First-principles data

Task: estimate the r2SCAN result for Ba8IrAu2Zn (P2/m).
Answer: Zn-projected spin moment magnitude from a calculation with spin-orbit coupling 0.18 μB

Q: What does r²SCAN+SOC give for the (001) surface of Li2CuSn2 (I41/amd) (9.6 Å film)?
A: The surface energy per unit area is 1.0 J m-2.

Task: estimate the r2SCAN result for TaZrHf$_{2}$N (#123).
Answer: N_5d(E$_{F}$) of Hf in states/(eV·Hf atom) 0.41, N_4d(E$_{F}$) of Zr in states/(eV·Zr atom) 0.43, N_5d(E$_{F}$) of Ta in states/(eV·Ta atom) 0.86 and N_2p(E$_{F}$) of N in states/(eV·N atom) 0.027

Q: What does r2SCAN give for Zr2Ga2Al (C2/m)?
A: The unscreened plasma frequency is 3.19 eV, the root-mean-square Fermi velocity is 4.21 ×10⁵ m/s, the ρλ is 21.2 ×10⁻¹⁶ Ω m², the smallest principal plasma frequency is 2.47 eV, the Drude plasma energy (maximum over directions) is 3.99 eV and the figure of merit ρλ along the optimal transport axis is 13.6 ×10⁻¹⁶ Ω m².

Q: What does r²SCAN shifted to the HSE06 gap + SOC give for AgScTe2 (P-3m1)?
A: The zero-frequency electronic refractive index is 3.49, the ε$_{inf}$ is 12.2, the optical constant n at 589 nm is 4.34, the optical birefringence (λ → ∞) is 0.069, the optical birefringence at 589 nm is 0.844 and the absorption threshold for vertical transitions at α = 1 μm⁻¹ is 1.46 eV.

Task: estimate the r2SCAN result for ZnRu$_{2}$Nb (#225) (at 10 GPa).
Answer: lowest zone-centre optic mode frequency (negative when imaginary) 196.8 cm-1

Q: What does r2SCAN give for IrHgRbF$_{6}$ (#149)?
A: The energy above hull (E$_{hull}$) is 52 meV/atom, the E$_{coh}$ per atom is 3.45 eV per atom, the theoretical density is 5.70 g/cm3 and the ΔE$_{f}$ with SOC is -1.940 eV per atom.

Q: What does r2SCAN give for Fe$_{2}$RbTe$_{3}$ (#63)?
A: The V/N is 33 Å³ per atom.